* Am2O2At in C2/m: r2SCAN unit cell volume 467.2 Å³, number of formula units Z 4
* RuCo2IrRh2Al6 in Pmm2: HSEsol conventional cell volume 147.4 Å³, number of atoms in the cell 12, volume per atom 12.28 Å³
* AlB3P4 in Imm2: GFN1-xTB (tight binding) unit cell volume (16 atoms) 300.8 Å³, volume per atom 18.80 Å³
* CsCl-type PtSc: rev-vdW-DF2 unit-cell volume (Z = 1) 35.27 Å³
* ZnLaCa in No. 107: SevenNet-l3i5 (machine-learned potential) unit cell volume (6 atoms) 185.3 Å³
* Mg₃PCl₃ in No. 6: PET-OMat-S (machine-learned potential) conventional cell volume (Z = 1) 197.5 Å³
* Ge₄SSeTe₂ in No. 160: rev-vdW-DF2 cell volume (hexagonal axes, 24 atoms) 694.7 Å³
* In₂Zn₂S₅ in No. 160: r2SCAN+rVV10 unit-cell volume (hexagonal axes) 588.3 Å³, number of formula units Z 3
* Cu₂CoMo in No. 123: MACE-MPA-0 (machine-learned potential) unit cell volume (4 atoms) 50.81 Å³
* chalcopyrite ZnGeSb₂: r2SCAN unit-cell volume (Z = 4) 455.4 Å³
* Al₃GaN₄ in No. 215: PBEsol conventional cell volume 85.58 Å³, number of atoms in the cell 8
* MgCN2 in R-3m: MACE-MPA-0 (machine-learned potential) volume of the unit cell (hexagonal axes, Z = 3) 138.2 Å³
* barium nitride hydride (Ba₂NH) in No. 164: r2SCAN unit cell volume (Z = 1) 92.16 Å³
* ZnMgO₂ in No. 123: WC unit cell volume 38.46 Å³, number of formula units Z 1, volume per atom 9.614 Å³
* Fe₂Ti₄O in No. 12: PET-OMAD-S (machine-learned potential) volume of the unit cell 177.8 Å³, number of formula units Z 2
* MgAg6P4 in P-6m2: PBEsol cell volume (Z = 1) 184.9 Å³
* AlGaIn₂P₄ in No. 8: PBEsol conventional cell volume 364.2 Å³, number of atoms in the cell 16, volume per atom 22.76 Å³
* Be₄IrHf in No. 216: r2SCAN conventional cell volume (24 atoms) 260.2 Å³, volume per atom 10.84 Å³
* BaCu2S2 in I4/mmm: r2SCAN cell volume V 190.9 Å³, number of atoms in the cell 10
* Y5SbAs4 in Immm: SevenNet-0 (machine-learned potential) cell volume V 519.2 Å³, number of atoms in the cell 20, volume per atom 25.96 Å³
* CdTi₂ in No. 194: PBEsol unit cell volume (6 atoms) 106.7 Å³
* W₂VN₃ in No. 155: SevenNet-l3i5 (machine-learned potential) unit cell volume (hexagonal axes, 18 atoms) 178.2 Å³
* Re₂W₂ScB₅ in No. 63: r2SCAN volume of the unit cell 416.4 Å³, number of formula units Z 4
* MoTa₂N₅ in No. 12: r2SCAN cell volume (32 atoms) 388.8 Å³, volume per atom 12.15 Å³
* La2ZrTiO4N2 in Pc: r2SCAN unit-cell volume (20 atoms) 266.0 Å³
* PtIr in No. 123: PBEsol conventional cell volume (2 atoms) 29.02 Å³
* MnPdTe in F-43m: r2SCAN volume of the conventional unit cell 252.1 Å³, number of formula units Z 4
* zirconium silicate (ZrSiO₄) in No. 150: rigid-ion Morse (force field) unit cell volume 256.1 Å³, number of formula units Z 2
* InPt₆Ge in No. 123: HISS+SOC volume of the conventional unit cell 122.7 Å³, number of formula units Z 1
* LiCoF4 in P21/c: SevenNet-l3i5 (machine-learned potential) volume of the conventional unit cell 136.0 Å³, number of atoms in the cell 12
* Ni₂Co₂Fe in No. 160: PBEsol cell volume V (hexagonal axes, 15 atoms) 158.0 Å³
* La₂Si₂Sb in No. 166: r2SCAN conventional cell volume (hexagonal axes, Z = 3) 401.6 Å³, volume per atom 26.77 Å³